Task: estimate the DFT-r2SCAN result for rhombohedral Nd4 S12 Si3 [R3c, rhombohedral] (temperature: 600 K).
Answer: lattice thermal conductivity (k_L) 0.44 W/m·K, phonon thermal conductivity of the isotopically pure crystal 0.44 W/m·K, lattice thermal conductivity including grain-boundary scattering (100 nm grains) 0.43 W/m·K, lattice thermal diffusivity (D_lat) 0.24 mm²/s, isochoric volumetric heat capacity 1.79 MJ/(m³ K) and anharmonic linewidth/frequency (heat-capacity-weighted, %) 7.5

Q: What does DFT-r2SCAN give for RhO2 [P42/mnm] (remark: the magnetic order is undecided)?
A: The maximum local magnetic moment is 0.33 Bohr magnetons, the magnetization is 0.27 T, the Fermi-level spin polarization magnitude is 22 % and the energetic preference for ferromagnetism over the lowest-lying alternative ordering is 1 meV per magnetic atom.

Task: estimate the r²SCAN+rVV10 result for tetragonal TaP(103) covered by α-Al(100), lattice match 3.
Answer: work per unit area to separate the interface into two free surfaces 2.13 J/m², d_min (film–substrate) 2.39 Å and work function difference (Al minus TaP) -0.699 eV

Q: What does r²SCAN+rVV10 give for monoclinic Br1 Cl2 Rb1 Sn1 [P21/m, monoclinic]?
A: The convex hull distance ΔE_hull is 12 meV/atom, the crystal binding energy relative to isolated atoms is 3.24 eV/atom, the density ρ is 3.62 g cm⁻³ and the spin-orbit-corrected formation energy per atom is -1.559 eV/atom.

Q: What does r²SCAN+rVV10 give for orthorhombic TlI(010) covered by monoclinic TiS3(001)?
A: The work per unit area to separate the interface into two free surfaces is 0.296 J/m², the d_min (film–substrate) is 3.60 Å and the interface dipole potential step ΔV is 0.0207 eV.

Q: What does DFT-r2SCAN give for monoclinic Nb4 Ta1 Zr1 [C2/m, monoclinic]?
A: The absolute value of eQV_zz/h at the tantalum nucleus is 486 MHz and the highest nuclear quadrupole resonance frequency of tantalum is 100 MHz.

Task: estimate the DFT-r2SCAN result for tetragonal As3 Ca6 O2 [I4/mmm, tetragonal].
Answer: CIELAB lightness L* 47, colour parameter a* -5, CIELAB b* (+ yellow, − blue) -9 and CIELAB chroma 10

Q: What does r²SCAN+rVV10 with HSE06 band edges give for a substitutional N impurity at the S site in hexagonal ordered W0.5Mo0.5S2 [P-6m2, hexagonal] (2h position, fractional coordinates 1/3, 2/3, 0.13)?
A: The E(0/−) - E_VBM is 0.31 eV and the E_CBM - E(0/−) is 1.06 eV.

Task: estimate the DFT-r2SCAN result for rhombohedral Ir4 Sc3 Sn1 [R-3m, rhombohedral].
Answer: unscreened plasma energy of the conduction electrons 3.48 eV, smallest eigenvalue of the unscreened plasma frequency tensor 3.41 eV, energy of the lowest plasmon mode 13.93 eV, solar absorptivity of the opaque material 46 %, luminous transmittance of a 10 nm thick film 30 % and hyperbolic window width 0.00 eV

Q: What does r²SCAN+rVV10 give for rhombohedral Ni1 P1 S3 [R-3, rhombohedral]?
A: The √⟨u²⟩ per Cartesian component for Ni at 0 K is 0.047 Å, the √⟨u²⟩ per Cartesian component for P at 0 K is 0.045 Å and the √⟨u²⟩ per Cartesian component for S at 0 K is 0.051 Å.

Task: estimate the DFT-r2SCAN result for tetragonal Bi1 Cr1 Pd5 [P4/mmm, tetragonal].
Answer: Drude plasma frequency 3.43 eV, rms electron group velocity at E_F 3.25 ×10⁵ m/s, product of electrical resistivity ρ and carrier mean free path λ 16.4 ×10⁻¹⁶ Ω m², lowest free-carrier plasma energy 3.33 eV, max. plasma freq. 3.62 eV and ρλ product along the best axis 14.7 ×10⁻¹⁶ Ω m²

Task: estimate the r²SCAN+rVV10 with HSE06 band edges result for a substitutional vanadium impurity at the Ti site in monoclinic Br9 Rb1 Ti2 [P2/c, monoclinic].
Answer: spectral width of the emission at T = 300 K (h⁺ capture, initial q = -1) 0.35 eV